PBEsol+D3(BJ) predicts that HgZn4Se4Te (Imm2) has a volume of the conventional unit cell of 475.8 Å³, a number of formula units Z of 2 and a volume per atom of 23.79 Å³.